monoclinic TlSrCdBr₅ in C2/c | r²SCAN+rVV10 | VBM-referenced center of mass of the occupied Br 4p partial DOS -1.17 eV